formula & space group & expt. & theory & result \\
\hline
PbPtTh & F-43m & - & r2SCAN & convex hull distance ΔE_hull 0.0 meV atom⁻¹; atomisation energy per atom 5.85 eV atom⁻¹; density of states at the Fermi energy 0.002 per eV per atom; bare linear specific-heat coefficient γb 0.012 mJ/(mol K²); theoretical density 13.04 g/cm^3; E_form (SOC) -1.031 eV atom⁻¹ \\
PdAu2Sn4 & C2/m & - & r2SCAN & convex hull distance ΔE_hull 0.0 meV atom⁻¹; atomisation energy per atom 3.66 eV atom⁻¹; density of states at the Fermi energy 0.33 per eV per atom; bare linear specific-heat coefficient γb 5.46 mJ/(mol K²); theoretical density 10.04 g/cm^3; E_form (SOC) -0.238 eV atom⁻¹ \\
Ir3Ge7 & Im-3m & - & r2SCAN & convex hull distance ΔE_hull 10 meV atom⁻¹; atomisation energy per atom 5.08 eV atom⁻¹; density of states at the Fermi energy 0.07 per eV per atom; bare linear specific-heat coefficient γb 1.5 mJ/(mol K²); theoretical density 10.93 g/cm^3; E_form (SOC) -0.216 eV atom⁻¹ \\
rock-salt nickel hydride (NiH) & - & - & r2SCAN & convex hull distance ΔE_hull 6 meV atom⁻¹; atomisation energy per atom 3.50 eV atom⁻¹; density of states at the Fermi energy 0.37 per eV per atom; bare linear specific-heat coefficient γb 1.74 mJ/(mol K²); theoretical density 7.96 g/cm^3 \\
Cu₂WTi₃ & P4/mmm & - & r2SCAN & convex hull distance ΔE_hull 71 meV atom⁻¹; atomisation energy per atom 5.02 eV atom⁻¹; density of states at the Fermi energy 0.75 per eV per atom; bare linear specific-heat coefficient γb 10.56 mJ/(mol K²); theoretical density 8.40 g/cm^3; E_form (SOC) -0.045 eV atom⁻¹ \\
Ga₄Cu₂Mg & C2/m & - & r2SCAN & convex hull distance ΔE_hull 130 meV atom⁻¹; atomisation energy per atom 3.00 eV atom⁻¹; density of states at the Fermi energy 0.29 per eV per atom; bare linear specific-heat coefficient γb 4.76 mJ/(mol K²); theoretical density 6.45 g/cm^3 \\
Nb₂InBa₃O₉ & P-3m1 & - & r2SCAN & convex hull distance ΔE_hull 50 meV atom⁻¹; atomisation energy per atom 6.08 eV atom⁻¹; density of states at the Fermi energy 0.19 per eV per atom; bare linear specific-heat coefficient γb 6.8 mJ/(mol K²); theoretical density 6.69 g/cm^3 \\
Ga₁₀PtCa₂ & I4/mmm & - & r2SCAN & convex hull distance ΔE_hull 0.0 meV atom⁻¹; atomisation energy per atom 3.43 eV atom⁻¹; density of states at the Fermi energy 0.26 per eV per atom; bare linear specific-heat coefficient γb 8.1 mJ/(mol K²); theoretical density 6.47 g/cm^3; E_form (SOC) -0.482 eV atom⁻¹ \\
Sn₂InPt₉ & P4/mmm & - & r2SCAN & convex hull distance ΔE_hull 0.0 meV atom⁻¹; atomisation energy per atom 5.42 eV atom⁻¹; density of states at the Fermi energy 0.42 per eV per atom; bare linear specific-heat coefficient γb 11.9 mJ/(mol K²); theoretical density 17.95 g/cm^3; E_form (SOC) -0.383 eV atom⁻¹ \\
Al₃Zn₂Au₈ & Cmmm & - & r2SCAN & convex hull distance ΔE_hull 52 meV atom⁻¹; atomisation energy per atom 3.41 eV atom⁻¹; density of states at the Fermi energy 0.28 per eV per atom; bare linear specific-heat coefficient γb 8.7 mJ/(mol K²); theoretical density 13.01 g/cm^3; E_form (SOC) -0.256 eV atom⁻¹ \\
Sn₄In₄Sr & P4₂/nmc & - & r2SCAN & convex hull distance ΔE_hull 131 meV atom⁻¹; atomisation energy per atom 2.81 eV atom⁻¹; density of states at the Fermi energy 0.18 per eV per atom; bare linear specific-heat coefficient γb 3.78 mJ/(mol K²); theoretical density 6.34 g/cm^3; E_form (SOC) -0.096 eV atom⁻¹ \\
Pu₃TlK₄Se₈ & R-3m & - & r2SCAN+rVV10 & convex hull distance ΔE_hull 28 meV atom⁻¹; atomisation energy per atom 3.98 eV atom⁻¹; density of states at the Fermi energy 0.98 per eV per atom; bare linear specific-heat coefficient γb 37.0 mJ/(mol K²); theoretical density 5.98 g/cm^3; E_form (SOC) -1.546 eV atom⁻¹ \\
Nb8Au & I4/mmm & - & r2SCAN & convex hull distance ΔE_hull 3 meV atom⁻¹; atomisation energy per atom 6.16 eV atom⁻¹; density of states at the Fermi energy 0.81 per eV per atom; bare linear specific-heat coefficient γb 17.28 mJ/(mol K²); theoretical density 9.67 g/cm^3; E_form (SOC) -0.079 eV atom⁻¹ \\
Sn₃Te₂Se & Immm & - & r2SCAN+rVV10 & convex hull distance ΔE_hull 29 meV atom⁻¹; atomisation energy per atom 3.34 eV atom⁻¹; density of states at the Fermi energy 0.009 per eV per atom; bare linear specific-heat coefficient γb 0.12 mJ/(mol K²); theoretical density 6.35 g/cm^3; E_form (SOC) -0.307 eV atom⁻¹ \\
PtNiS₄ & P2/m & - & r2SCAN+rVV10 & convex hull distance ΔE_hull 84 meV atom⁻¹; atomisation energy per atom 4.26 eV atom⁻¹; density of states at the Fermi energy 0.03 per eV per atom; bare linear specific-heat coefficient γb 0.42 mJ/(mol K²); theoretical density 5.69 g/cm^3; E_form (SOC) -0.370 eV atom⁻¹ \\
EuRbGeS₄ & P2₁ & EuRbGeS4 (monoclinic): density = 3.943 g/cm³ (X-ray diffraction) & r2SCAN+rVV10 & convex hull distance ΔE_hull 15 meV atom⁻¹; atomisation energy per atom 4.13 eV atom⁻¹; density of states at the Fermi energy 0.30 per eV per atom; bare linear specific-heat coefficient γb 4.97 mJ/(mol K²); theoretical density 3.89 g/cm^3 \\
Bi₂AuAgBa₂ & P-6m2 & - & r2SCAN+rVV10 & convex hull distance ΔE_hull 1 meV atom⁻¹; atomisation energy per atom 3.61 eV atom⁻¹; density of states at the Fermi energy 0.03 per eV per atom; bare linear specific-heat coefficient γb 0.42 mJ/(mol K²); theoretical density 8.51 g/cm^3; E_form (SOC) -0.836 eV atom⁻¹ \\
In₂Au₁₀Sr & Fmmm & - & r2SCAN & convex hull distance ΔE_hull 62 meV atom⁻¹; atomisation energy per atom 3.39 eV atom⁻¹; density of states at the Fermi energy 0.28 per eV per atom; bare linear specific-heat coefficient γb 8.6 mJ/(mol K²); theoretical density 14.46 g/cm^3; E_form (SOC) -0.241 eV atom⁻¹ \\
Sc2Os5B4 & Pbam & - & r2SCAN & convex hull distance ΔE_hull 11 meV atom⁻¹; atomisation energy per atom 7.20 eV atom⁻¹; density of states at the Fermi energy 0.15 per eV per atom; bare linear specific-heat coefficient γb 4.0 mJ/(mol K²); theoretical density 13.9 g/cm^3; E_form (SOC) -0.499 eV atom⁻¹ \\
LiTi3S6 & P-3m1 & - & r2SCAN+rVV10 & convex hull distance ΔE_hull 18 meV atom⁻¹; atomisation energy per atom 5.06 eV atom⁻¹; density of states at the Fermi energy 0.36 per eV per atom; bare linear specific-heat coefficient γb 8.6 mJ/(mol K²); theoretical density 3.20 g/cm^3 \\
LaRu2SbN & Cmcm & - & r2SCAN & convex hull distance ΔE_hull 64 meV atom⁻¹; atomisation energy per atom 5.42 eV atom⁻¹; density of states at the Fermi energy 0.34 per eV per atom; bare linear specific-heat coefficient γb 4.00 mJ/(mol K²); theoretical density 8.78 g/cm^3; E_form (SOC) -0.648 eV atom⁻¹ \\
Rh₂Zr & C2/m & - & r2SCAN & convex hull distance ΔE_hull 49 meV atom⁻¹; atomisation energy per atom 6.30 eV atom⁻¹; density of states at the Fermi energy 0.74 per eV per atom; bare linear specific-heat coefficient γb 5.25 mJ/(mol K²); theoretical density 10.25 g/cm^3 \\
Zn₄AgPt₃Sr₂ & P-4m2 & - & r2SCAN & convex hull distance ΔE_hull 8 meV atom⁻¹; atomisation energy per atom 3.58 eV atom⁻¹; density of states at the Fermi energy 0.34 per eV per atom; bare linear specific-heat coefficient γb 8.0 mJ/(mol K²); theoretical density 9.44 g/cm^3; E_form (SOC) -0.616 eV atom⁻¹ \\
Zn₃Au₂Sr₃ & Cmcm & - & r2SCAN & convex hull distance ΔE_hull 22 meV atom⁻¹; atomisation energy per atom 2.60 eV atom⁻¹; density of states at the Fermi energy 0.62 per eV per atom; bare linear specific-heat coefficient γb 11.76 mJ/(mol K²); theoretical density 6.63 g/cm^3; E_form (SOC) -0.524 eV atom⁻¹ \\